First-principles data

r2SCAN+rVV10 with HSE06 band edges gives a Sn (110) (I41/amd) contact on MoS2 (0001) (P63/mmc) (remark: this method failed a lab check: a barrier's change between two metals on one substrate) a Schottky barrier to the conduction band of 0.63 eV and a Schottky barrier to the valence band of 0.81 eV.
r2SCAN+rVV10 with HSE06 band edges gives Fddd TiSi2(111) on P42/mnm TiO2(100) (remark: this method failed a lab check: a barrier's change between two metals on one substrate) a Schottky barrier to the conduction band of 0.45 eV and a Schottky barrier to the valence band of 2.92 eV.
r2SCAN with HSE06 band edges predicts that a ScIr2 contact to β-Ga2O3 (001) (remark: this method failed its lab check) has a Schottky barrier to the conduction band of 0.33 eV and a Schottky barrier to the valence band of 3.86 eV.
r2SCAN with HSE06 band edges predicts that Ti on O-terminated diamond(001) (remark: this method failed its lab check) has a Schottky barrier to the conduction band of 3.03 eV and a Schottky barrier to the valence band of 2.27 eV.
r2SCAN+rVV10 with HSE06 band edges gives the YTaO4 (−111) (M′-fergusonite structure)–Re (0001) interface a Schottky barrier to the conduction band of 1.70 eV.
r2SCAN+rVV10 with HSE06 band edges predicts that a MoP (10-11) (P-6m2) contact on CrN (100) (Fm-3m) (remark: this method failed a lab check: a barrier's change between two metals on one substrate) has a Schottky barrier to the conduction band of 0.436 eV and a Schottky barrier to the valence band of 1.18 eV.
r2SCAN+rVV10 with HSE06 band edges gives a TiGe2 (001) (Fddd) contact on CaSe (100) (Fm-3m) (remark: this method failed a lab check: a barrier's change between two metals on one substrate) a Schottky barrier to the conduction band of 1.02 eV and a Schottky barrier to the valence band of 1.83 eV.
r2SCAN+rVV10 with HSE06 band edges gives a Ta2Si (101) (I4/mcm) contact on BiOI (001) (P4/nmm) (remark: this method failed a lab check: a barrier's change between two metals on one substrate) a Schottky barrier to the conduction band of -0.671 eV and a Schottky barrier to the valence band of 2.68 eV.
r2SCAN+rVV10 with HSE06 band edges predicts that the In (101)–phosphorene monolayer interface (remark: this method failed a lab check: a barrier's change between two contacts, against spectra) has a Schottky barrier to the conduction band of 0.371 eV and a Schottky barrier to the valence band of 1.147 eV.
r2SCAN+rVV10 with HSE06 band edges gives monolayer α-In2Se3 (tetrahedral In down) on Cu(111) (remark: this method failed a lab check: a barrier's change between two contacts, against spectra) a Schottky barrier to the conduction band of 0.289 eV and a Schottky barrier to the valence band of 1.248 eV.
r2SCAN+rVV10 with HSE06 band edges predicts that a NbN (100) (Fm-3m) contact on C (100) (Fd-3m) (remark: this method failed a lab check: a barrier's change between two metals on one substrate) has a Schottky barrier to the conduction band of 4.48 eV and a Schottky barrier to the valence band of 0.82 eV.
r2SCAN+rVV10 with HSE06 band edges predicts that P42/mnm RuO2(110) on F-43m CuI(110) (remark: this method failed a lab check: a barrier's change between two metals on one substrate) has a Schottky barrier to the conduction band of 1.98 eV and a Schottky barrier to the valence band of 0.575 eV.
r2SCAN with HSE06 band edges gives a Tb contact to ZnTe (110) (remark: this method failed a lab check: a barrier's change between two contacts on one III–V crystal; this method failed a lab check: a barrier's change between two nitrides or other such compounds on Si or Ge; 4f levels left out) a Schottky barrier to the conduction band of 0.75 eV and a Schottky barrier to the valence band of 1.21 eV.
r2SCAN+rVV10 with HSE06 band edges gives a NiSi2 (111) (Fm-3m) contact on Ba2MgWO6 (111) (Fm-3m) (remark: this method failed a lab check: a barrier's change between two metals on one substrate) a Schottky barrier to the conduction band of 0.63 eV and a Schottky barrier to the valence band of 3.66 eV.
r2SCAN+rVV10 with HSE06 band edges gives a ZrN (100) (Fm-3m) contact on YOF (0001) (R-3m) (remark: this method failed a lab check: a barrier's change between two metals on one substrate) a Schottky barrier to the conduction band of 1.00 eV and a Schottky barrier to the valence band of 5.66 eV.
r2SCAN with HSE06 band edges predicts that a RuGa contact to AlN (000-1) (remark: this method failed its lab check) has a Schottky barrier to the conduction band of 3.09 eV and a Schottky barrier to the valence band of 2.51 eV.
r2SCAN+rVV10 with HSE06 band edges gives an Al (100) (Fm-3m) contact on Lu2Si2O7 (110) (C2/m) (remark: this method failed a lab check: a barrier's change between two metals on one substrate) a Schottky barrier to the conduction band of 1.35 eV and a Schottky barrier to the valence band of 5.37 eV.
r2SCAN+rVV10 with HSE06 band edges gives a RuB2 (100) (Pmmn) contact on BN (0001) (P63/mmc) (remark: this method failed a lab check: a barrier's change between two metals on one substrate) a Schottky barrier to the conduction band of 3.26 eV and a Schottky barrier to the valence band of 2.25 eV.
r2SCAN+rVV10 with HSE06 band edges predicts that an In (001) (I4/mmm) contact on CdZnTe2 (100) (P-4m2) [zincblende (110)] (remark: this method failed a lab check: a barrier's change between two metals on one substrate) has a Schottky barrier to the conduction band of 0.793 eV and a Schottky barrier to the valence band of 0.737 eV.
HSE06 gives Y dopant on the interfacial Ni site of the NiSi2(110)/Si(110) contact (sheet concentration of 1.59×10¹⁴ atoms/cm²) (remark: another sort of site lies lower; a lone dopant may differ; an idealized interface; the same calculation in r2SCAN failed its lab check) an electron SBH of 0.23 eV and a Φ_Bp of 0.92 eV.
r2SCAN with HSE06 band edges predicts that TiSi2 on InAlP2(001) (remark: this method failed a lab check: a barrier's change between two contacts on one III–V crystal; this method failed a lab check: a barrier's change between two nitrides or other such compounds on Si or Ge) has a Schottky barrier to the conduction band of 0.94 eV and a Schottky barrier to the valence band of 1.29 eV.
r2SCAN+rVV10 with HSE06 band edges predicts that In(101) on YVO4(100) (zircon structure) has a Schottky barrier to the conduction band of 0.26 eV.
r2SCAN with hybrid band edges predicts that amorphous GeZnO3 on 4H-SiC (remark: a learned potential made the glass; this method failed a lab check: barrier for electrons) has an electron injection barrier of -0.879 eV.
r2SCAN with HSE06 band edges gives a V contact to InP (001) (remark: this method failed a lab check: a barrier's change between two contacts on one III–V crystal; this method failed a lab check: a barrier's change between two nitrides or other such compounds on Si or Ge) a Schottky barrier to the conduction band of 0.47 eV and a Schottky barrier to the valence band of 0.87 eV.
r2SCAN with hybrid band edges predicts that amorphous Si0.8Ti0.2O1.71N0.19 on GaSb (remark: a learned potential made the glass; this method failed its lab check) has an electron injection barrier of 2.728 eV and a hole injection barrier of 3.629 eV.
r2SCAN with HSE06 band edges predicts that a VN contact to ZnS (110) (remark: this method failed a lab check: a barrier's change between two contacts on one III–V crystal; this method failed a lab check: a barrier's change between two nitrides or other such compounds on Si or Ge) has a Schottky barrier to the conduction band of 1.39 eV and a Schottky barrier to the valence band of 1.97 eV.
r2SCAN+rVV10 with HSE06 band edges predicts that a FeAl3Si2 (001) (Pbcn) contact on ZnTe (100) (F-43m) (remark: this method failed a lab check: a barrier's change between two metals on one substrate) has a Schottky barrier to the conduction band of 0.659 eV and a Schottky barrier to the valence band of 1.37 eV.
r2SCAN with HSE06 band edges predicts that a NbCrN contact to AlGaAs2 (110) (remark: this method failed its lab check) has a Schottky barrier to the conduction band of 0.85 eV and a Schottky barrier to the valence band of 0.89 eV.
r2SCAN with HSE06 band edges gives ErH2 on CdTe(001) (remark: this method failed its lab check; 4f levels left out) a Schottky barrier to the conduction band of -0.18 eV and a Schottky barrier to the valence band of 1.42 eV.
r2SCAN with HSE06 band edges gives CaAu5 on AlGaN2(0001) (remark: this method failed its lab check) a Schottky barrier to the conduction band of 0.87 eV and a Schottky barrier to the valence band of 3.32 eV.
r2SCAN+rVV10 with HSE06 band edges gives a TaN (10-10) (P-6m2) contact on Si3Ge (210) (P-4m2) [diamond structure (310)] (remark: this method failed a lab check: a barrier's change between two metals on one substrate) a Schottky barrier to the conduction band of 0.50 eV and a Schottky barrier to the valence band of 0.33 eV.
r2SCAN+rVV10 with HSE06 band edges gives a Ta2C (01-11) (P-3m1) contact on SrTiO3 (110) (Pm-3m) (remark: this method failed a lab check: a barrier's change between two metals on one substrate) a Schottky barrier to the conduction band of 0.03 eV and a Schottky barrier to the valence band of 3.30 eV.